Ti2SiC (space group P-6m2) / DFT-LDA / unit cell volume: 50.51 Å³ / number of formula units Z: 1
Ga3Co4CaSrB (space group C2) / GGA-PBEsol / unit cell volume (Z = 2): 322.3 Å³
SbGaN2 (space group P3m1) / DFT-LDA / cell volume V: 62.03 Å³ / number of atoms in the cell: 4
zircon-type scandium phosphate (space group I4_1/amd) / HSE06+D3 / unit cell volume (Z = 4): 246.2 Å³ / volume per atom: 10.26 Å³